Within r²SCAN, chalcopyrite zinc tin diphosphide is found to have a Kurtz–Perry effective second-harmonic generation coefficient d$_{KP}$ of 70.7 pm/V, a maximum SHG coefficient d for parallel pump and harmonic polarizations of 96.6 pm/V and a Miller's rule coefficient Δ of 0.081 pm/V.
Within CHGNet 0.3.0 (machine-learned potential), HfTaV$_{2}$O$_{6}$ (hafnium tantalum vanadium oxide) [R3, rhombohedral] (pressurized to 10 GPa) is found to have a cell volume per atom of 11.3 Å3/atom.